| Compound | Symmetry | System | Method | N(E) within ~0.2 eV of E<sub>F</sub> [states/eV per atom] |
|---|---|---|---|---|
| Ru (ruthenium) | - | (10-10) slab, t<sub>film</sub> = 9.3 Å | DFT (PBEsol) | 1.309 |
| rock-salt TiC | Fm-3m | -1.6% biaxial strain in the (001) plane | DFT (PBE) | 0.145 |